Computed values

* Co5Fe4Ge3 (space group P3m1): DFT-r2SCAN density 8.86 g/cm³, energy above competing phases 6 meV/atom, cohesive energy 4.67 eV/atom, states at Fermi level 0.19 per eV per atom
* Ti2CdC (space group P63/mmc): DFT-PBEsol density 6.28 g/cm³, states at Fermi level 0.56 per eV per atom
* ThTl (space group Fm-3m): DFT-r2SCAN density 10.92 g/cm³, energy above competing phases 238 meV/atom, cohesive energy 4.03 eV/atom, states at Fermi level 1.09 per eV per atom
* PbHgRh (space group P4/mbm), without spin polarization: r2SCAN+rVV10 density 13.36 g/cm³, cohesive energy 3.32 eV/atom, states at Fermi level 0.322 per eV per atom